ordered GeTe0.8Se0.2(11-1) slab (space group C2/m, no. 12), top layer a half layer of Se, then Ge; r²SCAN+rVV10; mean in-plane tensile surface stress -0.3 N/m
BaSrSn(101) slab (space group Pnma, no. 62), top layer BaSn, then Ba; r²SCAN; mean in-plane tensile surface stress 0.1 N/m